Calculated properties

Ti₃Co₂Ag₃ (space group P6̄2m)
functional: PBEsol
cell volume: 117.1 Å³
number of formula units Z: 1